DFT results

crystal & space group & method & elastic constant (C44) [GPa] & elastic constant (C55) [GPa] & elastic constant (C66) [GPa] & elastic constant (C15) [GPa] & elastic constant (C25) [GPa] & elastic constant (C35) [GPa] \\
\hline
ZnAl$_{4}$O$_{7}$ & #15 & r2SCAN & 88.6 & 83.7 & 31.3 & 25.2 & 11.2 & -24.3 \\